DFT results

When Pt2In3 with gold occupying 2 out of 8 platinum sites and tin occupying 1 out of 12 indium sites is calculated with DFT-r2SCAN (remark: it fails the test of stability), the ΔV/V on formation from the elements is -6.31 %, the formation enthalpy is -0.477 eV/atom and the E_hull (compound itself excluded from the hull) is 0.074 eV/atom.

When Ni3Sn4 with Sb on 6 of 12 Sn sites is calculated with DFT-r2SCAN, the ΔV/V on formation from the elements is -15.5 %, the formation enthalpy is -0.191 eV/atom and the E_hull (compound itself excluded from the hull) is 0.049 eV/atom.

We ran DFT-r2SCAN on NiSb3 with 2/8 of the Ni sublattice occupied by Fe and found that its ΔV/V on formation from the elements is -9.60 %, its formation enthalpy is -0.1016 eV/atom and its E_hull (compound itself excluded from the hull) is 0.0081 eV/atom.

We ran DFT-r2SCAN on Ni3Sn2 with platinum occupying 6 out of 12 nickel sites and indium occupying 3 out of 8 tin sites and found that its ΔV/V on formation from the elements is -10.4 %, its formation enthalpy is -0.440 eV/atom and its E_hull (compound itself excluded from the hull) is 0.015 eV/atom.

We ran DFT-r2SCAN on Pt13In9 with Pd on 6 of 13 Pt sites and found that its ΔV/V on formation from the elements is -11.1 %, its formation enthalpy is -0.589 eV/atom and its E_hull (compound itself excluded from the hull) is -0.0015 eV/atom.

We ran DFT-r2SCAN on Cu3Sn with Zn on 6 of 30 Cu sites and Bi on 2 of 10 Sn sites (remark: it fails the test of stability) and found that its ΔV/V on formation from the elements is -7.61 %, its formation enthalpy is 0.0411 eV/atom and its E_hull (compound itself excluded from the hull) is 0.094 eV/atom.

When PdSn4 with 6/16 of the Sn sublattice occupied by Pb is calculated with DFT-r2SCAN, the ΔV/V on formation from the elements is -2.00 %, the formation enthalpy is -0.210 eV/atom and the E_hull (compound itself excluded from the hull) is 0.041 eV/atom.

We ran DFT-r2SCAN on FeSn2 with silver occupying 4 out of 8 iron sites and lead occupying 8 out of 16 tin sites and found that its ΔV/V on formation from the elements is -4.86 %, its formation enthalpy is 0.109 eV/atom and its E_hull (compound itself excluded from the hull) is 0.11 eV/atom.

We ran DFT-r2SCAN on bulk PtSb and found that its ΔV/V on formation from the elements is -10.86 %, its formation enthalpy is -82.82 kJ/mol, its E_hull (compound itself excluded from the hull) is 1.34 kJ/mol, its elastic modulus is 93.800 GPa, its bulk elastic modulus is 137.1 GPa and its shear modulus of elasticity is 33.8 GPa.

We ran DFT-r2SCAN on bulk Ni2Al3 and found that its ΔV/V on formation from the elements is -1.73 %, its formation enthalpy is -309.5 kJ/mol, its E_hull (compound itself excluded from the hull) is -12.5 kJ/mol, its elastic modulus is 244 GPa, its bulk elastic modulus is 145 GPa and its shear modulus of elasticity is 100 GPa.

When Au2Bi with 2/8 of the Bi sublattice occupied by Ga is calculated with DFT-r2SCAN (remark: it fails the test of stability), the ΔV/V on formation from the elements is -2.94 %, the formation enthalpy is 0.0306 eV/atom and the E_hull (compound itself excluded from the hull) is 0.0670 eV/atom.

We ran DFT-r2SCAN on Ni3Sn with 2/6 of the Sn sublattice occupied by Al and found that its ΔV/V on formation from the elements is -12.95 %, its formation enthalpy is -0.2285 eV/atom and its E_hull (compound itself excluded from the hull) is 0.0236 eV/atom.

We ran DFT-r2SCAN on bulk PdSn2 and found that its ΔV/V on formation from the elements is -6.52 %, its formation enthalpy is -121.41 kJ/mol and its E_hull (compound itself excluded from the hull) is -7.08 kJ/mol.

When FeSn with Ga on 1 of 12 Sn sites is calculated with DFT-r2SCAN, the ΔV/V on formation from the elements is -6.72 %, the formation enthalpy is -0.00149 eV/atom and the E_hull (compound itself excluded from the hull) is 0.020 eV/atom.

When AgIn2 with 5/16 of the In sublattice occupied by Al is calculated with DFT-r2SCAN (remark: it fails the test of stability), the ΔV/V on formation from the elements is -1.02 %, the formation enthalpy is 0.0245 eV/atom and the E_hull (compound itself excluded from the hull) is 0.061 eV/atom.

We ran DFT-r2SCAN on CuGa2 with zinc occupying 1 out of 7 copper sites and indium occupying 3 out of 14 gallium sites and found that its ΔV/V on formation from the elements is -6.71 %, its formation enthalpy is -0.0312 eV/atom and its E_hull (compound itself excluded from the hull) is 0.038 eV/atom.

When Ag3Sn with zinc occupying 9 out of 18 silver sites and bismuth occupying 1 out of 6 tin sites is calculated with DFT-r2SCAN (remark: it fails the test of stability), the ΔV/V on formation from the elements is -0.750 %, the formation enthalpy is 0.0649 eV/atom and the E_hull (compound itself excluded from the hull) is 0.089 eV/atom.

We ran DFT-r2SCAN on Cu7In3 with palladium occupying 3 out of 28 copper sites and gallium occupying 1 out of 12 indium sites and found that its ΔV/V on formation from the elements is -9.42 %, its formation enthalpy is -0.1115 eV/atom and its E_hull (compound itself excluded from the hull) is 0.0267 eV/atom.

We ran DFT-r2SCAN on Ag9In4 with 14/36 of the Ag sublattice occupied by Cu and found that its ΔV/V on formation from the elements is -7.43 %, its formation enthalpy is -0.0251 eV/atom and its E_hull (compound itself excluded from the hull) is 0.024 eV/atom.

We ran DFT-r2SCAN on Cu6Sn5 with 5/12 of the Cu sublattice occupied by Ag and found that its ΔV/V on formation from the elements is -2.15 %, its formation enthalpy is 0.00110 eV/atom and its E_hull (compound itself excluded from the hull) is 0.038 eV/atom.

When Cu9In4 with 2/16 of the In sublattice occupied by Sb is calculated with DFT-r2SCAN, the ΔV/V on formation from the elements is -9.90 %, the formation enthalpy is 0.00411 eV/atom and the E_hull (compound itself excluded from the hull) is 0.053 eV/atom.

We ran DFT-r2SCAN on PdSn4 with gold occupying 1 out of 4 palladium sites and lead occupying 2 out of 16 tin sites and found that its ΔV/V on formation from the elements is -2.27 %, its formation enthalpy is -0.197 eV/atom and its E_hull (compound itself excluded from the hull) is 0.018 eV/atom.

We ran DFT-r2SCAN on Au2Ga with 5/16 of the Au sublattice occupied by Fe (remark: it fails the test of stability) and found that its ΔV/V on formation from the elements is -4.77 %, its formation enthalpy is -0.0388 eV/atom and its E_hull (compound itself excluded from the hull) is 0.11 eV/atom.

When AgAl with 2/10 of the Al sublattice occupied by Sb is calculated with DFT-r2SCAN (remark: it fails the test of stability), the ΔV/V on formation from the elements is -2.28 %, the formation enthalpy is 0.0594 eV/atom and the E_hull (compound itself excluded from the hull) is 0.12 eV/atom.

We ran DFT-r2SCAN on Pd3Bi with gold occupying 2 out of 24 palladium sites and indium occupying 2 out of 8 bismuth sites and found that its ΔV/V on formation from the elements is -13.90 %, its formation enthalpy is -0.2982 eV/atom and its E_hull (compound itself excluded from the hull) is 0.0090 eV/atom.

When Pt8Al21 is calculated with DFT-r2SCAN, the ΔV/V on formation from the elements is -1.70 %, the formation enthalpy is -2265 kJ/mol, the E_hull (compound itself excluded from the hull) is -28.4 kJ/mol, the elastic modulus is 184 GPa, the bulk elastic modulus is 146 GPa and the shear modulus of elasticity is 71 GPa.

We ran DFT-r2SCAN on AgAl with Ga on 2 of 10 Al sites and found that its ΔV/V on formation from the elements is -1.87 %, its formation enthalpy is -0.0109 eV/atom and its E_hull (compound itself excluded from the hull) is 0.0099 eV/atom.

When Pd2Al3 with Zn on 4 of 8 Pd sites is calculated with DFT-r2SCAN, the ΔV/V on formation from the elements is 5.78 %, the formation enthalpy is -0.3617 eV/atom and the E_hull (compound itself excluded from the hull) is 0.0447 eV/atom.

We ran DFT-r2SCAN on Fe3Sn2 with 3/12 of the Fe sublattice occupied by Pt (remark: it fails the test of stability) and found that its ΔV/V on formation from the elements is -6.36 %, its formation enthalpy is -0.113 eV/atom and its E_hull (compound itself excluded from the hull) is 0.12 eV/atom.

When AgZn with Au on 2 of 10 Ag sites is calculated with DFT-r2SCAN, the ΔV/V on formation from the elements is -2.31 %, the formation enthalpy is -0.0807 eV/atom and the E_hull (compound itself excluded from the hull) is 0.0035 eV/atom.

We ran DFT-r2SCAN on CoZn13 and found that its ΔV/V on formation from the elements is -2.44 %, its formation enthalpy is -65.9 kJ/mol, its E_hull (compound itself excluded from the hull) is -22 kJ/mol, its elastic modulus is 124 GPa, its bulk elastic modulus is 103 GPa and its shear modulus of elasticity is 47 GPa.

We ran DFT-r2SCAN on Au4Al with Fe on 3 of 16 Au sites and Sn on 1 of 4 Al sites (remark: it fails the test of stability) and found that its ΔV/V on formation from the elements is -0.384 %, its formation enthalpy is -0.118 eV/atom and its E_hull (compound itself excluded from the hull) is 0.060 eV/atom.